Simulation summary

compound	symmetry	system	method	remark	surface energy [J/m2]
K2HgO2	I4/mmm	(001) surface, ending in K over O	r2SCAN	-	0.28
(1 0 0)-oriented As3PSn2Zn2 surface	#5	-	r²SCAN+rVV10	may be polar	1.09
(0 0 1)-oriented MnNiP2Sr surface	#119	top layer a half-occupied layer of Sr, then P	r2SCAN	-	0.82
(1 0 0)-oriented TiW4 surface	#12	-	r2SCAN	-	3.24
(1 1 0)-oriented Ag2GeHgS2Se2 surface	#42	5.8 Å film	HSE06	-	0.37
(11-20)-oriented Fe2LaSi surface	#160	7.8 Å film	PET-OMat-S (machine-learned potential)	-	1.52
MgTi4Co5	R-3m	(10-14) surface	r2SCAN	-	2.50
(1 1 0)-oriented Fe4MnTi surface	#216	-	r2SCAN	-	2.30
LiNd3SiS7	P63	(10-10) surface	r2SCAN	-	0.70
Rb2Nb3F9	C2/m	(11-2) surface	r2SCAN	-	0.20
(1 1 2)-oriented CaLa2O6Pd surface	#14	-	r2SCAN	-	1.23
(0 1 1)-oriented Ag2Sr surface	#74	top layer Ag, then SrAg	r2SCAN	-	0.66